Calculated properties

| Compound | Space group | lab value | Functional | Remark | Result |
|---|---|---|---|---|---|
| Er5Zr3N8 | R-3m, No. 166 | - | r²SCAN | - | mass density 9.69 g cm⁻³; energy relative to the most stable decomposition products 0 meV atom⁻¹; DOS at the Fermi level 0.21 per eV per atom |
| a-La0.2Al0.2O0.6 | - | - | r²SCAN+rVV10 | a learned potential made the glass | ρ 4.98 g cm⁻³ |
| Rb3PdO2 | P41212, No. 92 | - | r²SCAN | - | mass density 4.39 g cm⁻³; energy relative to the most stable decomposition products 8 meV atom⁻¹; cohesion energy 2.99 eV atom⁻¹ |
| Ba3Ge2N2 | P21/m | - | r²SCAN | - | mass density 5.33 g cm⁻³; energy relative to the most stable decomposition products -28 meV atom⁻¹; cohesion energy 4.10 eV atom⁻¹; DOS at the Fermi level 0.20 per eV per atom |
| CuSnNS | R-3m, No. 166 | - | r²SCAN | - | mass density 6.351 g cm⁻³; average nearest-neighbor distance ⟨dNN⟩ 2.236 angstrom; lattice constant a 3.639 angstrom; c-axis lattice parameter 31.23 angstrom; average Sn-site bond length (4 nearest neighbors) 2.191 angstrom |
| TaMoTe4 | Pmn21, No. 31 | - | r²SCAN+D4 | - | mass density 8.31 g cm⁻³; energy relative to the most stable decomposition products 5 meV atom⁻¹; DOS at the Fermi level 0.30 per eV per atom |
| Hf10Ta6C15 | Im-3m, No. 229 | - | GGA-PBEsol | - | mass density 13.58 g cm⁻³; energy relative to the most stable decomposition products 8 meV atom⁻¹; DOS at the Fermi level 0.21 per eV per atom |
| LaBN2 | P-1, No. 2 | - | r²SCAN | - | mass density 5.79 g cm⁻³; energy relative to the most stable decomposition products -12 meV atom⁻¹; cohesion energy 6.48 eV atom⁻¹ |
| Ti3S4F | P63/mmc | - | r²SCAN+rVV10 | - | mass density 3.36 g cm⁻³; energy relative to the most stable decomposition products 253 meV atom⁻¹; cohesion energy 5.24 eV atom⁻¹; DOS at the Fermi level 0.53 per eV per atom |
| VZrS3Te | P3m1, No. 156 | - | rVV10 | - | mass density 4.429 g cm⁻³; average nearest-neighbor distance ⟨dNN⟩ 2.546 angstrom; lattice constant a 3.622 angstrom; c-axis lattice parameter 12.08 angstrom; average V-site bond length (3 nearest neighbors) 2.374 angstrom |
| Y3Au4Zn2 | Amm2, No. 38 | - | r²SCAN | - | mass density 10.51 g cm⁻³; energy relative to the most stable decomposition products 9 meV atom⁻¹; cohesion energy 4.01 eV atom⁻¹; DOS at the Fermi level 0.58 per eV per atom |
| AgTi5 | P-6m2, No. 187 | - | r²SCAN | - | mass density 5.565 g cm⁻³; average nearest-neighbor distance ⟨dNN⟩ 2.832 angstrom; lattice constant a 2.923 angstrom; c-axis lattice parameter 14.01 angstrom; average Ag-site bond length (12 nearest neighbors) 2.935 angstrom |
| molybdenum monoboride | I41/amd, No. 141 | density 8.77 g/cm³ (α, tetragonal, theoretical density) | r²SCAN | - | mass density 8.61 g cm⁻³; energy relative to the most stable decomposition products -107 meV atom⁻¹; cohesion energy 6.42 eV atom⁻¹; DOS at the Fermi level 0.31 per eV per atom |
| AgCuHgZrS4 | I-4, No. 82 | - | r²SCAN | - | mass density 5.355 g cm⁻³; average nearest-neighbor distance ⟨dNN⟩ 2.381 angstrom; lattice constant a 5.753 angstrom; c-axis lattice parameter 11.09 angstrom; average Zr-site bond length (4 nearest neighbors) 2.434 angstrom |
| V3S5 | P-1, No. 2 | - | r²SCAN | - | mass density 3.67 g cm⁻³ |
| GeSeS | R-3m, No. 166 | GeSeS (α): density 4 g/cm³ | r²SCAN+rVV10 | - | mass density 4.69 g cm⁻³; energy relative to the most stable decomposition products 143 meV atom⁻¹; cohesion energy 3.49 eV atom⁻¹; DOS at the Fermi level 0.21 per eV per atom |
| BaWC2 | P1 | - | r²SCAN+rVV10 | - | mass density 7.20 g cm⁻³; energy relative to the most stable decomposition products 208 meV atom⁻¹; cohesion energy 6.47 eV atom⁻¹; DOS at the Fermi level 0.26 per eV per atom |
| amorphous Sb39Ge28Se33 | - | - | r²SCAN+rVV10 | a learned potential made the glass | ρ 5.43 g cm⁻³ |
| Mn3Fe7Co2Pd2 | P4mm, No. 99 | - | GGA-PBEsol | doubtful: the cells may be in different spin or electronic states, so their differences needn't come from the stated change | mass density 9.373 g cm⁻³; average nearest-neighbor distance ⟨dNN⟩ 2.459 angstrom; lattice constant a 2.523 angstrom; c-axis lattice parameter 24.68 angstrom |
| amorphous Ge40Te45Se15 | - | - | r²SCAN+rVV10 | a learned potential made the glass | ρ 5.230 g cm⁻³; E-modulus 23.386 GPa; mean coordination number ⟨r⟩ 2.783; average bond length 2.618 angstrom; energy of formation from the elements -0.002 eV atom⁻¹ |
| ZnTiSb2O6 | R-3m | - | r²SCAN+rVV10 | - | mass density 5.63 g cm⁻³; energy relative to the most stable decomposition products 219 meV atom⁻¹; cohesion energy 4.79 eV atom⁻¹ |
| B2 RhAl | Pm-3m | density 8.1 g/cm³ (X-ray) | r²SCAN | - | mass density 8.17 g cm⁻³; cohesion energy 5.68 eV atom⁻¹; DOS at the Fermi level 0.217 per eV per atom |
| Ag3PTe4 | Pmn21, No. 31 | - | r²SCAN+rVV10 | - | mass density 6.05 g cm⁻³; energy relative to the most stable decomposition products 83 meV atom⁻¹; cohesion energy 2.85 eV atom⁻¹ |
| nitryl fluoride | Fmm2, No. 42 | NO2F (solid): density 1.92 g/cm³ | r²SCAN+rVV10 | - | mass density 2.07 g cm⁻³; energy relative to the most stable decomposition products -133 meV atom⁻¹; cohesion energy 3.37 eV atom⁻¹ |